Calculated properties

TPSS predicts that tetragonal BiO6Pb2V [P4/mmm, no. 123] (remark: not the ground state) has a total spin moment per formula unit of 1.03 μB.